Task: estimate the r2SCAN+U result for the barium yttrium cobalt oxide Ba5Y8Co4O21 in I4/m.
Answer: electron effective mass 1.70 m_0

Q: What does PBEsol give for Al2B2MgO7 in R32?
A: The electron effective mass is 0.52 m_0.

Q: What does r2SCAN+U+rVV10 give for the cesium nickel chloride Cs3NiCl7 in P4/mbm?
A: The electron effective mass is 10.00 m_0.

Q: What does r2SCAN give for the magnesium cadmium mercury sulfide MgCd2Hg2S5 in R3m (under an applied pressure of 8 GPa)?
A: The electron effective mass is 0.13 m_0.

Task: estimate the LDA result for the strontium aluminum tin hydride SrAlSnH in P3m1.
Answer: electron effective mass 0.28 m_0

Q: What does rSCAN give for ordered In0.5Ga0.5Se in P4_2/m?
A: The electron effective mass is 0.34 m_0.

Q: What does WC give for Au2AlGaS4 in I-4?
A: The electron effective mass is 0.10 m_0.

Q: What does HSE06 with spin-orbit coupling where it matters give for the strontium praseodymium indium telluride Sr2PrInTe5 in Cmc2_1 (carriers: both) (remark: without spin-orbit coupling)?
A: The electron effective mass is 0.31 m_0.